* sodium hydrazinidoborane (NaBN2H6) (P2<sub>1</sub>/c): r2SCAN vibrational entropy (50 K) 10 J/(mol K), vibrational entropy (100 K) 34 J/(mol K), vibrational entropy (200 K) 79 J/(mol K), vibrational entropy (298 K) 115 J/(mol K), vibrational entropy (600 K) 205 J/(mol K), vibrational entropy (1000 K) 294 J/(mol K)
* V<sub>2</sub>CoGa (Immm): r2SCAN energy above hull 67 meV/atom, cohesive energy 4.46 eV/atom, states at Fermi level 0.54 per eV per atom, unenhanced Sommerfeld coefficient 5.04 mJ/(mol K²), density 7.50 g/cm³
* Mg<sub>5</sub>Au (Cmcm): r2SCAN energy above hull 62 meV/atom, cohesive energy 2.22 eV/atom, states at Fermi level 0.37 per eV per atom, unenhanced Sommerfeld coefficient 5.16 mJ/(mol K²), density 4.15 g/cm³, formation energy with spin-orbit coupling -0.236 eV/atom
* Sr<sub>5</sub>Pa<sub>5</sub>O<sub>18</sub> (P-1): r2SCAN energy above hull 9 meV/atom, cohesive energy 6.93 eV/atom, states at Fermi level 0.30 per eV per atom, unenhanced Sommerfeld coefficient 19.9 mJ/(mol K²), density 7.09 g/cm³, formation energy with spin-orbit coupling -3.667 eV/atom
* C15b MgCu<sub>4</sub>Sn: r2SCAN energy above hull 0.0 meV/atom, cohesive energy 3.54 eV/atom, states at Fermi level 0.14 per eV per atom, unenhanced Sommerfeld coefficient 1.98 mJ/(mol K²), density 7.73 g/cm³, formation energy with spin-orbit coupling -0.117 eV/atom
* Ni<sub>2</sub>TaAl (Fm-3m): r2SCAN vibrational entropy (50 K) 14.0 J/(mol K), vibrational entropy (100 K) 45.6 J/(mol K), vibrational entropy (200 K) 97.6 J/(mol K), vibrational entropy (298 K) 133.6 J/(mol K), vibrational entropy (600 K) 200.8 J/(mol K), vibrational entropy (1000 K) 251.2 J/(mol K)
* Li<sub>2</sub>MnBr<sub>4</sub> (Cmmm): r2SCAN+U isochoric heat capacity (50 K) 72.1 J/(mol K), isochoric heat capacity (100 K) 128.1 J/(mol K), isochoric heat capacity (200 K) 159.6 J/(mol K), isochoric heat capacity (298 K) 167.3 J/(mol K), isochoric heat capacity (600 K) 172.9 J/(mol K), isochoric heat capacity (1000 K) 174.3 J/(mol K)
* ScVC2 (P63/mmc): r2SCAN energy above hull 0.0 meV/atom, cohesive energy 6.63 eV/atom, states at Fermi level 0.32 per eV per atom, unenhanced Sommerfeld coefficient 3.04 mJ/(mol K²), density 4.70 g/cm³
* La<sub>7</sub>SiBi<sub>2</sub>N<sub>2</sub> (I4/mmm): r2SCAN+rVV10 energy above hull 30 meV/atom, cohesive energy 5.23 eV/atom, states at Fermi level 0.75 per eV per atom, unenhanced Sommerfeld coefficient 21.1 mJ/(mol K²), density 7.23 g/cm³, formation energy with spin-orbit coupling -1.129 eV/atom
* non-crystalline Ge<sub>25</sub>As<sub>10</sub>Se<sub>65</sub>: r2SCAN+rVV10 (remark: a learned potential made the glass) vibrational entropy at 300 K 4.82 k_B per atom, zero-point energy 28.4 meV/atom
* Ta<sub>3</sub>FeRu<sub>4</sub> (Pmmm): r2SCAN energy above hull 35 meV/atom, cohesive energy 7.05 eV/atom, states at Fermi level 0.46 per eV per atom, unenhanced Sommerfeld coefficient 8.64 mJ/(mol K²), density 13.79 g/cm³, formation energy with spin-orbit coupling -0.343 eV/atom
* In2Se5 (I4/m): PBEsol heat capacity at constant pressure at 300 K 168.98 J/(mol K), entropy at 298.15 K 292.25 J/(mol K), long-wavelength refractive index (mean over directions) 3.376
* BaRh<sub>2</sub>O<sub>6</sub> (P-31m): PBEsol+DMFT electronic heat capacity coefficient γ 9.045 mJ/(mol K²)
* TiWFe<sub>4</sub>Al<sub>2</sub> (P4/mmm): r2SCAN, harmonic, at constant volume harmonic heat capacity at 298 K by r2SCAN 171.2 J/(mol K)
* CaPtCuGa2 (I-4m2): r2SCAN energy above hull 70 meV/atom, cohesive energy 4.08 eV/atom, states at Fermi level 0.46 per eV per atom, unenhanced Sommerfeld coefficient 5.40 mJ/(mol K²), density 8.00 g/cm³, formation energy with spin-orbit coupling -0.602 eV/atom
* CrPd<sub>6</sub>Pt<sub>2</sub> (P-1): r2SCAN energy above hull 21 meV/atom, cohesive energy 4.50 eV/atom, states at Fermi level 1.40 per eV per atom, unenhanced Sommerfeld coefficient 29.79 mJ/(mol K²), density 13.42 g/cm³, formation energy with spin-orbit coupling -0.117 eV/atom